Calculated properties

r2SCAN predicts that C15 Ni2Ca has an electron-phonon resistivity at 300 K of 24.7 μΩ cm.

r2SCAN, initial state alone gives TiSe2O7 (space group P3) (element: Se) an average Se 3d5/2 binding energy in the initial-state approximation of 55.08 eV and a site-to-site spread (max − min) of Se 3d5/2 binding energies in the initial-state approximation of 0.59 eV.

r2SCAN gives PdBaNaH3 (space group P6_3/mmc) a computed minimum direct band gap of 2.21 eV.

HSEsol predicts that CaCs2Cl4 (space group I4/mmm) has a computed minimum direct band gap of 6.52 eV, a ρ of 3.07 g cm⁻³ and an E_hull (compound itself excluded from the hull) of 0 meV/atom.

GFN1-xTB (tight binding) predicts that rock-salt TiC (space group Fm-3m) (+0.8% biaxial strain in the (110) plane) has a lowest q = 0 optical phonon frequency ν_opt (minus sign if imaginary) of 356.0 1/cm.

r2SCAN, from the optical spectrum gives AlHfMg6B4 (space group P-6m2) a plasma frequency of the conduction electrons of 5.31 eV.

r2SCAN+D4 gives (C4H8O2)(I2) (space group C2/m) a mean atomic volume of 12.7 Å3/atom.

PBE gives Ga4Pt4Y3 (space group Immm) a mean atomic volume of 19.3 Å3/atom.